DFT results

Pt2NiGa (P4/mmm) was studied in r²SCAN, where its energy above hull equals 0.0 meV/atom, its cohesive energy equals 5.18 eV/atom, its states at Fermi level equals 0.43 per eV per atom, its unenhanced Sommerfeld coefficient equals 4.00 mJ/(mol K²), its density equals 15.66 g/cm³ and its formation energy with spin-orbit coupling equals -0.447 eV/atom.